Calculated properties

| crystal | space group | functional | result |
|---|---|---|---|
| Pd₂HfO₆ | P3̄1m, trigonal | DFT-PBEsol | unit cell volume 99.60 Å³; number of atoms in the cell 9 |
| TlCa3F4 | P4/mmm | DFT-PBE | cell volume V (Z = 1) 148.8 Å³; volume per atom 18.60 Å³ |
| Ni3N | P6322 | DFT-HSE06 | conventional cell volume 76.53 Å³; number of atoms in the cell 8 |
| PtCs₂O₂ | I4/mmm, tetragonal | r2SCAN+rVV10 | cell volume V (Z = 2) 268.5 Å³ |
| Ni₅CoV₂ | I4/mmm, tetragonal | DFT-PBEsol | unit cell volume 171.9 Å³; number of formula units Z 2 |
| CdLu₂O₄ | Fd3̄m, cubic | DFT-HSE06 | unit cell volume (56 atoms) 824.9 Å³; volume per atom 14.73 Å³ |
| NbYMn₂O₆ | Cc, monoclinic | DFT-PBE | volume of the conventional unit cell 550.5 Å³; number of formula units Z 4 |
| Pb₄AgAu₃ | R3m, rhombohedral | LAK | unit cell volume (hexagonal axes, Z = 3) 669.3 Å³; volume per atom 27.89 Å³ |
| Ni | Fm3̄m, cubic | DFT-PBEsol | conventional cell volume 41.47 Å³; number of atoms in the cell 4 |
| ZrRuAs | P-62m | revTPSS | volume of the conventional unit cell (9 atoms) 145.5 Å³ |
| Ni2InSn3 | Pn-3m | r2SCAN+rVV10 | unit cell volume 234.5 Å³; number of atoms in the cell 12 |
| Sn₃MnCsO₈ | Pc, monoclinic | PBE+U | cell volume 370.8 Å³; number of atoms in the cell 26; volume per atom 14.26 Å³ |